Zn6Te5Se [C2/m] | BLYP (remark: doubtful: it includes the strain energy of another functional's geometry) | formation energy: -0.15 eV/atom
NH4LiPO3F [P21/c] | r2SCAN+rVV10 | percent change of axes for 1 percent of volume (a): 0.16 | percent change of axes for 1 percent of volume (b): 0.36 | percent change of axes for 1 percent of volume (c): 0.47